- TbPS4 in I41/acd, (112) surface, ending in S over half a plane of S and S, from the bulk band edges: HSE06 (remark: 4f levels left out) surface electron affinity χ 4.0 eV
- trigonal ordered In0.5Al0.5As0.5Sb0.5(11-20) slab in P3m1, No. 156, 4.3 Å slab: PBEsol surface electron affinity χ 3.7 eV
- Cu2ZnSiSeS3 in Cm, (110) surface, ending in half a plane of Zn over Se, from the bulk band edges: HSE06 surface electron affinity χ 3.2 eV
- rankinite (Ca3O7Si2), (10-1) surface plane, top layer O, then O, Ca and SiO, from the bulk band edges: HSE06 surface electron affinity χ 1.4 eV
- monoclinic yttrium niobium oxide YNbO4(010) slab in P2/c, No. 13, 16.2 Å slab: BLYP surface electron affinity χ 3.6 eV
- monoclinic silver phosphide Ag3P11(20-1) slab in Cm, No. 8, top layer 2 P, then Ag, from the bulk band edges: HSE06 surface electron affinity χ 3.5 eV
- CdCl2-type I2Ni(0001) slab in R-3m, No. 166, top layer I, then Ni, from the bulk band edges: HSE06 surface electron affinity χ 4.0 eV
- LuTa3O9 in P21/m, (001) surface, ending in 2 O over Lu, from the bulk band edges: HSE06 surface electron affinity χ 3.2 eV
- ferroelectric Bi2O9SrTa2(100) slab, top layer a half-occupied layer of O, then Bi, from the bulk band edges: HSE06 surface electron affinity χ 4.8 eV; vs experimental value: Bi2O9SrTa2 (Cmc21): surface electron affinity = 3.4 eV (film, XPS)
- rhombohedral Ba2C6CaN6O6(01-12) slab in R-3, No. 148, top layer O (out of BaO), then Ba (out of BaO) and C, from the bulk band edges: HSE06 surface electron affinity χ 1.1 eV
- trirutile NiO6Ta2(001) slab, 13.5 Å slab: PBEsol surface electron affinity χ 5.9 eV
- monoclinic AgP2S6V(100) slab in P2/c, No. 13, top layer S, then 2 S, from the bulk band edges: r²SCAN+rVV10 surface electron affinity χ 5.7 eV
- orthorhombic barium aluminum phosphide Ba3Al2P4(001) slab in Pnma, No. 62, top layer Ba, then P, from the bulk band edges: r²SCAN+rVV10 surface electron affinity χ 1.5 eV
- Rb4CaBr6 in R-3c, (11-20) surface, ending in 2 Rb over 2 Br, from the bulk band edges: r²SCAN+rVV10 surface electron affinity χ 1.2 eV
- monoclinic sodium gallium chromium oxide NaGaCr2O8(001) slab in C2/m, No. 12, top layer a half-occupied layer of Na, then O, from the bulk band edges: r2SCAN surface electron affinity χ 4.0 eV
- monoclinic cesium gallium antimonide Cs6GaSb3(001) slab in P2_1/m, No. 11, top layer Cs, then Cs and Sb, from the bulk band edges: HSE06 surface electron affinity χ 0.8 eV
- gallium selenide GaSe, two-dimensional (2D) nanosheet: HSE06+D3 electron affinity χ 3.5 eV
- trigonal ordered Mg0.5Cd0.5Te(10-10) slab in P3m1, No. 156, top layer CdTe, then MgTe, from the bulk band edges: r²SCAN+rVV10 surface electron affinity χ 4.0 eV
- monoclinic Mn(H2PO4)2·2H2O(100) slab in P2_1/c, No. 14, top layer a half-occupied layer of O, then H, from the bulk band edges: r²SCAN+U+rVV10 surface electron affinity χ 2.6 eV
- inverse spinel O4SnZn2(101) slab in Imma, No. 74, top layer a half-occupied layer of Zn, then Zn and 4 O, from the bulk band edges: HSE06 surface electron affinity χ 3.1 eV; vs experimental value: O4SnZn2 (Fd-3m): surface electron affinity = 4.1 eV
- rhombohedral ordered LiTa0.25Nb0.75O3(11-20) slab in R3, No. 146, top layer a half-occupied layer of O, then a half-occupied layer of O and 2 O, from the bulk band edges: HSE06 surface electron affinity χ 4.2 eV
- orthorhombic sodium titanium chloride Na2TiCl4(010) slab in Pbam, No. 55, top layer Na, then Cl, from the bulk band edges: HSE06 surface electron affinity χ 1.9 eV
- rhombohedral titanium iron nickel antimonide Ti2FeNiSb2(0001) slab in R3m, No. 160, top layer Ti, then Fe, from the bulk band edges: HSE06 surface electron affinity χ 2.4 eV
- orthorhombic titanium tin sulfide TiSnS4(110) slab in Imma, No. 74, 7.5 Å slab: PBEsol surface electron affinity χ 5.5 eV
- monoclinic zinc titanium oxide Zn2Ti3O8(31-1) slab in C2/m, No. 12, top layer O, then O and Ti, from the bulk band edges: HSE06 surface electron affinity χ 4.2 eV
- monoclinic AsGa2In2N3(010) slab in Cm, No. 8, 8.5 Å slab: HSE06 surface electron affinity χ 4.3 eV
- hexagonal CaClHO(11-20) slab in P6_3mc, No. 186, top layer CaClHO, then CaClHO, from the bulk band edges: r2SCAN surface electron affinity χ 0.8 eV
- orthorhombic sodium iron fluoride NaFeF3(011) slab in Cmcm, No. 63, top layer F, then F and F, from the bulk band edges: HSE06 surface electron affinity χ 2.3 eV
- monoclinic SSiTe in P2_1/c, No. 14, two-dimensional (2D) nanosheet, number of layers: 2: r²SCAN+D3(BJ) surface electron affinity χ 3.5 eV
- orthorhombic SSeTeZn3(100) slab in Imm2, No. 44, 4.0 Å slab: r2SCAN surface electron affinity χ 3.1 eV
- tetragonal ordered AgIn0.5Ga0.5Te2(001) slab in I-42m, No. 121, top layer a half-occupied layer of Ag, then 2 Te, from the bulk band edges: HSE06 surface electron affinity χ 4.3 eV
- cubic Ba2MnO6Te(111) slab in Fm-3m, No. 225, top layer a half-occupied layer of Mn, then BaO3, from the bulk band edges: r²SCAN+U surface electron affinity χ 1.9 eV